Sr3Ti2ReO9 [P-3m1], transition: Néel by HSE06 fit to orders → Curie-Weiss temperature by the fit to orders in HSE06 -581 K